Calculated properties

Formula, Space group, Method, Result
CaPdH2, P4/mmm, r²SCAN+rVV10, unit cell volume (4 atoms) 47.40 Å³
ZrSe2Cl2, "C2/m, monoclinic", r²SCAN+D3(BJ), volume of the conventional unit cell 495.4 Å³; number of formula units Z 4
alpha-PdSn2, -, MS2, cell volume V (Z = 16) 1054 Å³
Y2RhSi, "Amm2, orthorhombic", LDA, volume of the conventional unit cell 164.8 Å³; number of formula units Z 2; volume per atom 20.60 Å³